DFT results

| crystal | symmetry | theory | result |
|---|---|---|---|
| Ni9Ti10Sb10 | P1 | r2SCAN | DOS(E_F) (with SOC) 0.66 per eV per atom |
| SnAg3Mg4 | R-3m | r2SCAN | DOS(E_F) (with SOC) 0.29 per eV per atom |
| Pd4La2SbP3 | P-4m2 | r2SCAN | DOS(E_F) (with SOC) 0.53 per eV per atom |
| Rh3RuHf4 | I4/mmm | r2SCAN | DOS(E_F) (with SOC) 0.72 per eV per atom; cohesive energy with SOC 6.62 eV atom⁻¹ |
| Rh4ZrHf2Mg | R-3m | r2SCAN | DOS(E_F) (with SOC) 0.77 per eV per atom; cohesive energy with SOC 5.92 eV atom⁻¹ |
| Li2La2Sb2S | I4/mmm | r2SCAN+rVV10 | DOS(E_F) (with SOC) 0.01 per eV per atom |
| BiAuAg | P4/nmm | r2SCAN | DOS(E_F) (with SOC) 0.35 per eV per atom |
| Ag3Bi3MnSe8 | R-3m | r2SCAN+rVV10 | DOS(E_F) (with SOC) 0.35 per eV per atom |
| OsPa2Si2 | Immm | r2SCAN | DOS(E_F) (with SOC) 0.93 per eV per atom |
| IrCoGe4 | P4/mmm | r2SCAN | DOS(E_F) (with SOC) 0.41 per eV per atom |
| Sn2ZnAgCa | I-4m2 | r2SCAN | DOS(E_F) (with SOC) 0.20 per eV per atom |
| Ru4Nb3Hf | Pmmm | r2SCAN | DOS(E_F) (with SOC) 0.98 per eV per atom; cohesive energy with SOC 6.56 eV atom⁻¹ |
| Sn2Cu4Zr3 | P-62m | r2SCAN | DOS(E_F) (with SOC) 0.44 per eV per atom |
| Sc2NTe | R-3m | r2SCAN | DOS(E_F) (with SOC) 0.63 per eV per atom |
| Zn3AuSr4 | Pmm2 | r2SCAN | DOS(E_F) (with SOC) 0.74 per eV per atom |
| AuIr3Y4 | P4/mmm | r2SCAN | DOS(E_F) (with SOC) 0.33 per eV per atom |
| BaAu4Ga | C2/m | r2SCAN | DOS(E_F) (with SOC) 0.37 per eV per atom |
| LiPb2MnO6 | R3 | r2SCAN | DOS(E_F) (with SOC) 0.10 per eV per atom |
| Au2PtY | I4/mmm | r2SCAN | DOS(E_F) (with SOC) 0.37 per eV per atom |
| Ta2Nb3Ru | Cmmm | r2SCAN | DOS(E_F) (with SOC) 0.65 per eV per atom; cohesive energy with SOC 6.87 eV atom⁻¹ |
| Gd2Au5Al10Si2 | I4/mmm | r2SCAN | DOS(E_F) (with SOC) 0.24 per eV per atom |
| Zn3CuPt6 | P21/m | r2SCAN | DOS(E_F) (with SOC) 0.53 per eV per atom; cohesive energy with SOC 4.27 eV atom⁻¹ |
| AuYbAs | P63/mmc | r2SCAN | DOS(E_F) (with SOC) 0.44 per eV per atom |
| SnZnLa | P-6m2 | r2SCAN | DOS(E_F) (with SOC) 0.62 per eV per atom |
| RuHfSi | P-62m | r2SCAN | DOS(E_F) (with SOC) 0.39 per eV per atom; cohesive energy with SOC 6.58 eV atom⁻¹ |
| Zr5CrSb2 | I4/mcm | r2SCAN | DOS(E_F) (with SOC) 0.75 per eV per atom |
| Au6La | C2/c | r2SCAN | DOS(E_F) (with SOC) 0.37 per eV per atom |
| In3Au2IrYGd2 | Amm2 | r2SCAN | DOS(E_F) (with SOC) 0.54 per eV per atom |
| Pt5Pu | F-43m | r2SCAN | DOS(E_F) (with SOC) 0.71 per eV per atom |
| Zn6W | Fm-3m | r2SCAN | DOS(E_F) (with SOC) 0.40 per eV per atom; cohesive energy with SOC 2.31 eV atom⁻¹ |
| AuTi2C | R-3m | r2SCAN | DOS(E_F) (with SOC) 0.78 per eV per atom |
| Pa2NHTe2 | Ibam | r2SCAN | DOS(E_F) (with SOC) 0.75 per eV per atom |